Calculated properties

* C4H4Br2HgN2 (C2/c): rVV10 bulk modulus 17 GPa
* FeCH3PO3·H2O (P21): r2SCAN+rVV10 energy above hull 44 meV/atom, cohesive energy 4.44 eV/atom, density 2.41 g/cm³
* Cd2SnGeSb4 (Ama2): MACE-MPA-0 (machine-learned potential) lowest optical phonon at the zone centre (negative if imaginary) 20.04 cm⁻¹
* Zr4NiCu (Cmmm): r²SCAN states at the Fermi level 0.56 per eV per atom
* PrPd2Al (Pnma): r²SCAN nearest neighbours (Pd–Al) 2.57 Å, nearest neighbours (Pr–Pd) 3.05 Å
* Y2Pd2Pb (P4/mbm): r²SCAN permittivity at 633 nm (ε1) 1.3, permittivity at 633 nm (ε2) 18
* NaGaUO5 (C2/c): r²SCAN field gradient Vzz (Na) 1.57 ×10²¹ V/m², field gradient's asymmetry (Na) 0.10, quadrupole coupling size (Na) 3.95 MHz, highest NQR line (Na) 1.98 MHz, field gradient Vzz (Ga) 2.48 ×10²¹ V/m², field gradient's asymmetry (Ga) 0.84
* Cs3Li2PuCl9 (P-3m1): r2SCAN+U energy above hull 15 meV/atom, density 3.61 g/cm³
* orthorhombic antiperovskite Ca3GeO (Pnma): r2SCAN + spin-orbit coupling (remark: The undoped crystal's own electrons and holes change the coefficient by 10 μV/K or more up to 10¹⁸ per cm³ at 600 K and up to 10¹⁹ at 900 K, and the second set's often at heavier doping and lower temperature too. Those values hang on the gap, and on giving electrons and holes the same relaxation time. r2SCAN usually makes a gap too narrow. HSE06 gives these bands a gap of 0.65 eV) undoped Seebeck coefficient (900 K) 31 μV/K
* AsSO5 (P-1): r²SCAN field gradient Vzz (S) -2.33 ×10²¹ V/m², field gradient's asymmetry (S) 0.28, quadrupole coupling size (S) 3.92 MHz, highest NQR line (S) 1.98 MHz
* Y7Pt5In6Ge3 (P-6): r²SCAN states at the Fermi level per eV per atom of its element (Y 4d) 0.42, states at the Fermi level per eV per atom of its element (Pt 5d) 0.10, states at the Fermi level per eV per atom of its element (In 5s) 0.017, states at the Fermi level per eV per atom of its element (In 5p) 0.25, states at the Fermi level per eV per atom of its element (Ge 4s) 0.009, states at the Fermi level per eV per atom of its element (Ge 4p) 0.15
* C2As2Te3 (Pnma): r2SCAN+rVV10 volume 29.5 Å³ per atom
* Nb4Co2N (Fd-3m): r²SCAN net moment 0.43 μB per atom
* Cd(0001)–corundum-structured Al2O3(01−12) interface: r2SCAN+rVV10 (remark: this method failed a lab check: a work of adhesion's change between two substrates) work of separation 0.67 J/m², work of adhesion (at most twice the metal's surface energy) 0.67 J/m², contact angle 63 degrees
* Ti6Ga5Al (C2/m): r²SCAN interband ε2 (0.5 eV) 28, interband ε2 (0.75 eV) 20, interband ε2 (1 eV) 19, interband ε2 (1.25 eV) 21, interband ε2 (1.5 eV) 20, interband ε2 (2 eV) 17
* LaPd4In3 (R-3m): r²SCAN elastic constant (C11) 157 GPa, elastic constant (C12) 99.5 GPa, elastic constant (C13) 71.7 GPa, elastic constant (C33) 106 GPa, elastic constant (C44) 26.0 GPa, elastic constant (C14) -5.6 GPa
* Ba2LaRhO6 (Fm-3m): r²SCAN mean Bader charge (Ba) 1.59 e, mean Bader charge (La) 2.04 e, mean Bader charge (Rh) 1.86 e, mean Bader charge (O) -1.18 e
* MgScZrN3 (C2/m): r²SCAN shear modulus 147 GPa, Young's modulus 355 GPa
* InCrAsO6 (P4_2nm): r2SCAN+U elastic constant (C11) 288 GPa, elastic constant (C12) 189 GPa, elastic constant (C13) 152 GPa, elastic constant (C33) 437 GPa, elastic constant (C44) 53.8 GPa, elastic constant (C66) 211 GPa
* SrYMgIn (P4mm): r²SCAN energy of formation -0.34 eV per atom
* Cs2KCrF6 (Fm-3m): HSE06 computed band gap 5.95 eV
* FeNi6Al3 (P21/m): r²SCAN field gradient Vzz (Fe) -1.10 ×10²¹ V/m², field gradient's asymmetry (Fe) 0.02
* BaPd2GaSn (P4/nmm): r²SCAN states at Fermi level with spin-orbit coupling 0.40 per eV per atom
* Sm5Ir3 (P4/ncc), (100) surface: r²SCAN surface energy 1.19 J/m²